Simulation summary

1. Sb2MnFeO6 (R3): PET-OMat-S (machine-learned potential) (remark: not the ground state) unit-cell volume (hexagonal axes) 407.2 Å³, number of formula units Z 3
2. rhombohedral BiSc$_3$Se$_6$ (R$\bar{3}$): DFT-HSE06 unit-cell volume (hexagonal axes, 30 atoms) 810.3 Å³, volume per atom 27.01 Å³
3. FeMoO4 (I41md): DFT-HSE06 unit-cell volume 259.2 Å³, number of atoms in the cell 24, volume per atom 10.80 Å³
4. monoclinic RhPt$_2$Cd (C2/m): DFT-PBEsol unit-cell volume (Z = 2) 122.4 Å³
5. trigonal ordered In$_{0.5}$Al$_{0.5}$YN$_2$ (P3m1): PET-OMat-S (machine-learned potential) unit-cell volume 127.2 Å³, number of atoms in the cell 8
6. monoclinic barium ozonide (C2/c): DFT-r2SCAN unit-cell volume 422.2 Å³, number of atoms in the cell 28
7. tetragonal Y$_5$PdCu$_4$ (P4/mmm): r²SCAN+D3(BJ) unit-cell volume 204.7 Å³, number of formula units Z 1
8. orthorhombic SnGe$_2$Se$_3$ (Immm): DFT-PBEsol unit-cell volume 276.4 Å³, number of formula units Z 2
9. tetragonal thallium(I) orthosilicate (I4$_1$/a): DFT-r2SCAN unit-cell volume 823.0 Å³, number of atoms in the cell 36
10. tetragonal BaMn$_3$Co$_8$Sn$_3$Sb$_2$ (P4/mmm): DFT-r2SCAN unit-cell volume 277.1 Å³, number of atoms in the cell 17
11. orthorhombic Ga$_3$PAsBi (Imm2): DFT-PBEsol unit-cell volume (Z = 2) 293.3 Å³
12. Ag3Sn (Cmcm): PET-OMat-S (machine-learned potential) unit-cell volume 318.1 Å³, number of atoms in the cell 16
13. ZnNi3S4 (P-43m): PET-OMat-S (machine-learned potential) unit-cell volume (8 atoms) 133.0 Å³
14. monoclinic Zn$_4$SbP$_3$I$_4$ (Cm): DFT (LDA) unit-cell volume 644.5 Å³, number of formula units Z 2
15. monoclinic Sr$_3$PN (Cm): PET-OMat-S (machine-learned potential) unit-cell volume (30 atoms) 846.9 Å³
16. trigonal SnSi$_2$CGe$_2$ (P3m1): PET-MAD-S 1.6+D3(BJ) (machine-learned potential) unit-cell volume (Z = 1) 115.1 Å³, volume per atom 19.19 Å³
17. rhombohedral CoPdMn$_2$ (R$\bar{3}$m): DFT-PBEsol unit-cell volume (hexagonal axes, Z = 3) 152.3 Å³, volume per atom 12.69 Å³
18. tetragonal BaMg$_4$Ge$_2$ (P4$_2$/mnm): DFT-PBEsol unit-cell volume 332.2 Å³, number of formula units Z 2
19. orthorhombic OsPt$_5$ (Cmmm): PET-OMat-S (machine-learned potential) unit-cell volume (Z = 2) 184.5 Å³
20. rhombohedral NaBiSe$_2$ (R$\bar{3}$m): DFT-r2SCAN unit-cell volume (hexagonal axes, Z = 3) 322.8 Å³, volume per atom 26.90 Å³
21. rhombohedral YFe$_6$Co$_7$ (R$\bar{3}$c): DFT-r2SCAN unit-cell volume (hexagonal axes) 1086 Å³, number of formula units Z 6, volume per atom 12.93 Å³
22. Al4PAsSb2 (Amm2): DFT (LDA) unit-cell volume (16 atoms) 397.2 Å³
23. monoclinic Cs$_3$CuO$_3$ (C2/m): DFT-r2SCAN unit-cell volume (Z = 4) 632.5 Å³
24. tetragonal Ba$_4$AgSbTe$_2$ (P4/mmm): r²SCAN+rVV10 unit-cell volume (Z = 1) 341.8 Å³
25. wurtzite indium mononitride: DFT (LDA) unit-cell volume 61.07 Å³, number of atoms in the cell 4
26. tetragonal ScRhIr$_2$ (P4/mmm): DFT-HSE06 unit-cell volume (4 atoms) 59.22 Å³, volume per atom 14.80 Å³
27. monoclinic BaHf$_2$Se$_4$ (C2/m): r²SCAN+rVV10 unit-cell volume 377.4 Å³, number of formula units Z 2, volume per atom 26.96 Å³
28. AuCl3 (P21/c): rev-vdW-DF2 unit-cell volume (16 atoms) 421.4 Å³
29. TiRhZn (P4/nmm): DFT-r2SCAN unit-cell volume (Z = 2) 86.04 Å³
30. rhombohedral AgRh$_2$CoAl$_4$ (R$\bar{3}$m): DFT-PBEsol unit-cell volume (hexagonal axes) 321.1 Å³, number of atoms in the cell 24
31. tetragonal Cd$_2$SO (P4/mmm): SevenNet-0 (machine-learned potential) unit-cell volume (4 atoms) 68.58 Å³
32. cubic Al$_4$P$_3$N (Pm$\bar{3}$m): HISS unit-cell volume 111.9 Å³, number of formula units Z 1, volume per atom 13.99 Å³